Calculated properties

1. La2GeMoO8 (I-4): r2SCAN+SOC volume 13.7 Å³/atom
2. NiCr2GeO6 (Pnma): r2SCAN+U volume 10.6 Å³/atom